Computed values

Formula & Symmetry & System & Method & Result \\
\hline
Mo2AsP & Pmm2 & 2 + 2 superlattice & PBEsol & volume 15.0 Å³ per atom \\
molybdenite (MoS$_2$) & P6$_3$/mmc, No. 194 & (Se$_{\mathrm{S}}$ + Cl$_{\mathrm{S}}$) complex & HSE06 & binding energy (positive if they attract) (Cl_S(+1) + Se_S(0) → Cl_S–Se_S(+1)) 0.00 eV \\
Eu$_2$InPd$_2$ & C2/c, No. 15 & - & r2SCAN & elastic constant (C46) 2.1 GPa \\
(20$\bar{1}$)-oriented Mg$_2$O$_4$Zr surface & C2/m, No. 12 & outermost layer O, subsurface Mg, from the bulk band edges & r2SCAN & surface ionization energy 5.92 eV \\
F$_2$Ga$_2$MoO$_8$W & P$\bar{4}$m2, No. 115 & +0.8% [100] uniaxial strain & r2SCAN & lowest optical phonon at the zone centre (negative if imaginary) -71.11 cm⁻¹ \\
BaLa$_7$Mg$_5$Nb$_3$O$_{24}$ & Cm, No. 8 & - & r²SCAN shifted to the HSE06 gap & onset of direct absorption at 1 per μm 4.82 eV; computed onset above band gap 0.31 eV; onset of direct absorption at 10 per μm 5.23 eV; direct absorption at 589 nm 0.00 per μm; efficiency of an ideal solar cell 0.5 μm thick by direct absorption 0.0 % \\
O$_9$Sr$_4$V$_2$ & P$\bar{3}$c1, No. 165 & - & r2SCAN & energy above hull 233 meV/atom; cohesive energy 5.68 eV/atom; density 4.66 g/cm³ \\
GaInO$_6$SnZn & R3, No. 146 & temperature: 300, bands: hse06, carriers: electrons, doping: 19 & strained cells' stresses (r²SCAN) & longitudinal modulus, as AMSET was given it 301 GPa \\
Ti & P6/mmm & - & MACE-MPA-0 (machine-learned potential) & lowest optical phonon at the zone centre (negative if imaginary) 86.34 cm⁻¹ \\
H$_4$LuNO$_7$P$_2$ & P2$_1$/c, No. 14 & - & r2SCAN & electron density of states mass 0.54 m_e; effective density of conduction states at 300 K 1e+19 per cm³; distance to the next conduction band 1.11 eV; hole mass 18 m_e; hole density of states mass 14 m_e; effective density of valence states at 300 K 1.4e+21 per cm³ \\
C$_{10}$H$_9$BrRu & P2$_1$/m, No. 11 & - & r²SCAN+rVV10 & hole mass (along b) 11 m_e; hole mass (at 15° from a) 19 m_e; hole mass (at 15° from the normal to the ab plane) 36 m_e \\
Cr$_2$N$_6$Sr$_5$ & C2/c, No. 15 & - & r2SCAN & electron mass (along a) 0.44 m_e; electron mass (normal to the ab plane) 0.73 m_e; electron mass (along b) 2.5 m_e \\